Calculated properties

ZrRuZnIn (space group F-43m) was studied in SevenNet-l3i5 (machine-learned potential), where its lowest ω_opt(Γ) (< 0 if imaginary) equals 88.07 cm⁻¹.

amorphous Ta55Hf45 oxide was studied in DFT (r2SCAN) (remark: a learned potential made the glass), where its static dielectric constant equals 18.6.